Computed values

1. haidingerite (CaHAsO<sub>4</sub>·H<sub>2</sub>O), O-site vacancy (VO), site 8d at 0.11 0.01 0.66, in the growth that favours it most: r2SCAN+rVV10 with HSE06 band edges (remark: further charges may be stable) energy of formation for net charge +2 with the electron chemical potential at the VBM -4.68 eV, energy of formation for net charge 0 with the electron chemical potential at the VBM 1.78 eV